Calculated properties

Formula & Symmetry & Case & Method & Result \\
\hline
AlAu$_4$Cu$_5$ & P$\bar{1}$ & - & r²SCAN & ρλ along the worst axis 10.9 ×10⁻¹⁶ Ω m² \\
Pt$_2$Si & I4/mmm & calculated at 600 K & r²SCAN & frequency at 50% cumulative lattice thermal conductivity 93 cm^-1; frequency at 90% cumulative lattice thermal conductivity 143 cm^-1 \\
TiNiGe & P4/nmm & neutral Ni vacancy, 24-atom cell, from the pure elements & r²SCAN & formation energy E$_f$ 1.35 eV \\
FeMn$_2$O$_3$ & Ibam & - & r²SCAN & E$_f$ -1.64 eV/atom \\
SnCrO$_4$ & P2$_1$/c & - & r²SCAN+U & r.m.s. amplitude of vibration of chromium parallel to the a axis at 298 K 0.057 Å; rms displacement of Cr along the b axis at 298 K 0.058 Å; r.m.s. amplitude of thermal vibration of Cr along the c-axis at T = 298 K 0.059 Å; r.m.s. amplitude of vibration of tin parallel to the a axis at 298 K 0.062 Å; rms displacement of Sn along the b axis at 298 K 0.057 Å; r.m.s. amplitude of thermal vibration of Sn along the c-axis at T = 298 K 0.054 Å \\
Co$_5$Mg$_2$B$_4$ & Fmmm & - & r²SCAN + spin-orbit coupling & magnetic polarization J (spin only) 0.09 T \\
Ag$_6$Y$_5$Ba & Cmmm & - & r²SCAN & imaginary part of the interband dielectric function at 3 eV 6.5; imaginary part of the interband dielectric function at 5 eV 4.6 \\
IrRuSrGe$_2$ & I$\bar{4}$m2 & - & r²SCAN & ρλ along the worst axis 23.3 ×10⁻¹⁶ Ω m² \\
monoclinic VInO$_4$ & C2/m & substitutional P on the O site (site 1 of 5), on 1 of 32 sublattice sites & GAM & net magnetic moment of the simulation cell (spin only) 1 μB; largest atomic spin magnetic moment 0.310 μB \\
PtCaSi$_2$ & Cmcm & - & r²SCAN & ħω_p 3.77 eV; square root of the mean-square Fermi velocity 5.57 ×10⁵ m/s; figure of merit ρ$_{0λ}$ 21.3 ×10⁻¹⁶ Ω m²; minimum plasma energy ħω_p 2.82 eV; Drude plasma energy (maximum over directions) 4.74 eV; product of bulk resistivity and mean free path (ρ$_{0λ}$) along the optimal axis 14.6 ×10⁻¹⁶ Ω m² \\
Cd$_3$Te$_2$O$_6$Br$_2$ & C2/m & - & r²SCAN+rVV10 & principal EFG component V$_{zz}$ at the Te site -42.4 ×10²¹ V/m²; Te-site field-gradient asymmetry parameter 0.23; principal EFG component V$_{zz}$ at the Br site -10.4 ×10²¹ V/m²; Br-site field-gradient asymmetry parameter 0.57; Br quadrupolar coupling constant C$_Q$ (absolute value) 77.4 MHz; position of the highest-frequency peak in the bromine NQR spectrum 40.8 MHz \\
full-Heusler BiTlLi$_2$ & - & - & r²SCAN & average Bader charge of Li 0.88 e; average Bader charge of Tl -0.31 e; average Bader charge of Bi -1.44 e \\